Computed values

[r2SCAN+rVV10] ThGeTe (I4/mmm): difference in %R between polarizations (λ = 555 nm) = 8 points
[r²SCAN] La3Bi2Te (Immm): difference in %R between polarizations (λ = 555 nm) = 1 points